Ag₂CaSr₂ in P4/mbm, #127, neutral Ca monovacancy, supercell of 30 atoms
functional: r2SCAN
mean outward shift of the defect site's first shell of neighbours: 0.201 Å
largest shift of a host atom: 0.206 Å

RhZrMg₂ in P4mm, #99, neutral Mg monovacancy (12-fold site), supercell of 32 atoms
functional: r2SCAN
mean outward shift of the defect site's first shell of neighbours: 0.000 Å
largest shift of a host atom: 0.202 Å

Cd3Zn2SeTe4 in R3m, neutral Zn vacancy (site 1 of 2), 40-atom cell
functional: r2SCAN
mean outward shift of the defect site's first shell of neighbours: -0.107 Å
largest shift of a host atom: 0.322 Å